{"formula": "YAl2GaN4", "sg": "Cmmm", "xc": "revTPSS", "unit cell volume [Å³]": 166.2, "number of formula units Z": 2, "volume per atom [Å³]": 10.38}
{"formula": "Mo1 S2 Se2 W1", "sg": "#10", "xc": "HSE06+D3", "volume of the conventional unit cell [Å³]": 228.0, "number of atoms in the cell": 12}
{"formula": "Bi1 Na1 Te2", "sg": "#156", "xc": "PET-OMat-S (machine-learned potential)", "unit cell volume [Å³]": 168.1, "number of atoms in the cell": 4}
{"formula": "As1 Li5 Se1", "sg": "#160", "xc": "r2SCAN+rVV10", "unit-cell volume (hexagonal axes) [Å³]": 337.5, "number of formula units Z": 3}
{"formula": "Au1 In1 Sb1", "sg": "#216", "xc": "r2SCAN", "unit-cell volume [Å³]": 303.3, "number of formula units Z": 4}
{"formula": "Ca2Au6Si3", "sg": "P-62m", "xc": "r2SCAN", "cell volume (Z = 1) [Å³]": 216.6}
{"formula": "Nd1 Te1", "sg": "#225", "xc": "r2SCAN+rVV10", "unit cell volume [Å³]": 254.8, "number of atoms in the cell": 8}
{"formula": "Br3 Sc2", "sg": "#12", "xc": "r2SCAN+rVV10", "conventional cell volume (Z = 4) [Å³]": 556.2}
{"formula": "C1 Ge3 Sn2 V2", "sg": "#25", "xc": "r2SCAN", "remark": "doubtful: it relaxed to a cell whose proportions differ from the given one's by over 8%", "unit-cell volume [Å³]": 173.9, "number of formula units Z": 1}
{"formula": "Al8 Pt3 Ti1", "sg": "#21", "xc": "PBEsol", "volume of the conventional unit cell [Å³]": 395.5, "number of formula units Z": 2}
{"formula": "La1 Ni2 P2 Sr1", "sg": "#164", "xc": "r2SCAN", "cell volume (Z = 1) [Å³]": 117.1, "volume per atom [Å³]": 19.52}
{"formula": "Hf2CN4", "sg": "P-3m1", "xc": "LDA", "volume of the conventional unit cell [Å³]": 82.72, "number of formula units Z": 1}
{"formula": "Au5 Fe1 Pd6", "sg": "#65", "xc": "EAM (force field)", "volume of the conventional unit cell (24 atoms) [Å³]": 369.0, "volume per atom [Å³]": 15.38}
{"formula": "Au2 Pb1", "sg": "#225", "xc": "AM05", "unit-cell volume (12 atoms) [Å³]": 287.3}
{"formula": "Mo1 O5 Re1", "sg": "#9", "xc": "PBE", "unit cell volume [Å³]": 329.3, "number of formula units Z": 4}
{"formula": "O3 Sb1 Tl1", "sg": "#163", "xc": "r2SCAN+rVV10", "unit cell volume [Å³]": 344.6, "number of atoms in the cell": 20}